Simulation summary

Crystal & Space group & Case & Theory & Remark & Result \\
\hline
AgNiRu$_2$ & Cmmm & In incorporated on the Ru sublattice, 1 in 18 & HSE06 & doubtful: the cells may differ in a second way, such as a distortion that only some of them made, so their differences needn't come from the stated change & substitution energy E$_{sub}$ -1.91 eV \\
Ba4CaZn5 & P4/mmm & - & r2SCAN & - & optical reflectivity R at 450 nm 62 %; optical reflectivity R at 550 nm 58 %; optical reflectivity R at 633 nm 55 %; optical reflectivity R at 650 nm 55 % \\
MoAgSr$_2$O$_6$ & P2$_1$/c & - & r2SCAN & - & E_above_hull 90 meV per atom; cohesive energy per atom 5.15 eV atom⁻¹; crystal density 5.83 g/cm³ \\
NiRh2Se2 & Ibam & - & r2SCAN & - & orbital-resolved DOS at E$_F$ for Ni 3d (eV⁻¹ per Ni atom) 0.38; orbital-resolved DOS at E$_F$ for Rh 4d (eV⁻¹ per Rh atom) 0.52; orbital-resolved DOS at E$_F$ for Se 4p (eV⁻¹ per Se atom) 0.18 \\